L12 Co3Cr was studied in r²SCAN, where its cell volume (Z = 1) equals 43.29 Å³.

In4AgNi [P4/mmm] was studied in r²SCAN, where its cell volume equals 129.7 Å³ and its number of formula units Z equals 1.

Within PBEsol, layered hexagonal AlN [P63/mmc] is found to have a cell volume (Z = 2) of 39.06 Å³.

Within r2SCAN+U, Ca2CoPdO5 [Cmc21] is found to have a cell volume (Z = 4) of 417.6 Å³ and a volume per atom of 11.60 Å³.

Within PBEsol, CuAg4CoW2 [P4/mmm] is found to have a cell volume (Z = 1) of 120.1 Å³ and a volume per atom of 15.01 Å³.

Within PBEsol, TcCs3O4 [I-42m] is found to have a cell volume of 375.4 Å³, a number of atoms in the cell of 16 and a volume per atom of 23.46 Å³.

AgRhS2 [P21/m] was studied in r²SCAN, where its cell volume (Z = 2) equals 154.6 Å³ and its volume per atom equals 19.33 Å³.

Within HSE06, AlZnAgSe3 [P1] is found to have a cell volume (6 atoms) of 145.8 Å³.

Within optB88-vdW, Sc2AgAsSe2 [I-4m2] is found to have a cell volume (12 atoms) of 339.5 Å³.

TiOCl [Pmmn] was studied in LDA, where its cell volume (6 atoms) equals 90.94 Å³.

Within HSE06+D3(BJ), ScBiO3 [R-3] is found to have a cell volume (hexagonal axes, Z = 6) of 397.2 Å³.

CuPN2 [I-42d] was studied in HSE06+D3, where its cell volume (Z = 4) equals 149.3 Å³ and its volume per atom equals 9.330 Å³.

SnHgCu2Se2S2 [Fmm2] was studied in SevenNet-0 (machine-learned potential), where its cell volume equals 758.1 Å³, its number of formula units Z equals 4 and its volume per atom equals 23.69 Å³.

Rh3Mn2Hf [P-3m1] was studied in r²SCAN, where its cell volume equals 90.48 Å³, its number of atoms in the cell equals 6 and its volume per atom equals 15.08 Å³.

Within SevenNet-l3i5 (machine-learned potential), RbKSc2As2O [I4mm] is found to have a cell volume (Z = 2) of 338.4 Å³.

Within r2SCAN+rVV10, Mg6SbAsN2 [P4/mmm] is found to have a cell volume (Z = 1) of 155.2 Å³.